Simulation summary

## calcium gallium antimonide (Ca3GaSb3) [Pnma, orthorhombic]
HSE06 hybrid DFT results
calculated band-gap energy: 0.18 eV

## MgAlVO4 [Imma]
r2SCAN+U results
calculated band-gap energy: 1.43 eV

## Ir5Tl [Cmmm], on the lattice of Pt5Tl
BLYP results
density of states within about 0.2 eV of the Fermi energy: 1.442 states/eV per atom

## PtSe4 [P21/c]
r2SCAN+rVV10 results
remark: metallic, and in good metals electrons carry most of the heat
B/G ratio: 1.95
compressional wave velocity: 2.94 km/s
transverse acoustic velocity: 1.62 km/s
average acoustic velocity: 1.81 km/s
Debye temperature θ_D: 190 K
minimum lattice thermal conductivity κ_min: 0.43 W m⁻¹ K⁻¹

## Sc4Pd2AgAu [R-3m]
r2SCAN meta-GGA results
remark: metallic, and in good metals electrons carry most of the heat
B/G ratio: 3.44
compressional wave velocity: 4.47 km/s
transverse acoustic velocity: 2.05 km/s
average acoustic velocity: 2.31 km/s
Debye temperature θ_D: 259 K
minimum lattice thermal conductivity κ_min: 0.68 W m⁻¹ K⁻¹

## Cu3Au-type Ni3In
DFT (PBEsol) results
atomic volume: 12.5 A^3/atom

## Al6P5As [P3m1, trigonal], at 1 GPa
GFN1-xTB (tight binding) results
atomic volume: 21.2 A^3/atom

## ScPt6Zn intermetallic [P4/mmm, tetragonal]
DFT (PBEsol) results
remark: without LO-TO splitting
maximum zone-center phonon frequency (no LO-TO splitting): 260 cm⁻¹

## cesium potassium barium antimonide (CsKBa2Sb2) [P-3m1, trigonal], 1 + 1 superlattice
HSE06 hybrid DFT results
shear modulus (VRH average): 14.00 GPa
modulus of elasticity (Hill average): 34.60 GPa
polycrystalline Poisson's ratio ν (Hill average): 0.235
v_L (polycrystal): 2.944 km/s
transverse elastic wave velocity in the polycrystal: 1.732 km/s
Debye characteristic temperature from elastic data: 165.8 K

## K2Th2PuTe6 [C2/m]
r2SCAN+rVV10 results
thorium 6d density of states at the Fermi energy per eV per thorium atom: 0.38
thorium 5f density of states at the Fermi energy per eV per thorium atom: 0.10
plutonium 6d density of states at the Fermi energy per eV per plutonium atom: 0.25
plutonium 5f density of states at the Fermi energy per eV per plutonium atom: 3.70
tellurium 5s density of states at the Fermi energy per eV per tellurium atom: 0.002
tellurium 5p density of states at the Fermi energy per eV per tellurium atom: 0.034

## sodium thorium sulfide (Na4ThS4) [C2/m, monoclinic]
r2SCAN+rVV10 results
principal component of the electric field gradient at the thorium site: 16.9 ×10²¹ V/m²
thorium electric field gradient (EFG) asymmetry parameter: 0.77
unsigned quadrupole coupling constant (QCC) of Th: 1268 MHz
max. NQR freq. (Th): 349 MHz

## Sr6Pd2Au intermetallic [P-31m, trigonal]
r2SCAN meta-GGA results
optical reflectivity R at 450 nm: 45 %
optical reflectivity R at 550 nm: 66 %
optical reflectivity R at 633 nm: 65 %
optical reflectivity R at 650 nm: 66 %